r2SCAN meta-GGA run on V5Mo5Si6 [Amm2] finished: plasma frequency ω_p = 1.74 eV, rms band velocity at the Fermi level = 1.41 ×10⁵ m/s, ρ_0 × λ = 27.6 ×10⁻¹⁶ Ω m², minimum plasma energy ħω_p = 1.48 eV, highest plasma frequency ω_p in any direction = 2.08 eV, ρλ along the most favorable axis = 20.3 ×10⁻¹⁶ Ω m²